Simulation summary

| Formula | Symmetry | Functional | Unit cell volume (Z = 2) [Å³] | Volume per atom [Å³] |
|---|---|---|---|---|
| CuBiO2 | P21/m, no. 11 | PBEsol | 127.0 | 15.88 |